Computed values

- Co4Ni (Immm): PBEsol+DMFT Sommerfeld coefficient γ 66.95 mJ/(mol K²)
- a-HfLaZrOxNy (Hf:La:Zr = 51:37:12, O:N = 54:46): r2SCAN+rVV10 (remark: a learned potential made the glass) S_vib(300 K) 2.78 k_B per atom, phonon zero-point energy 60.4 meV/atom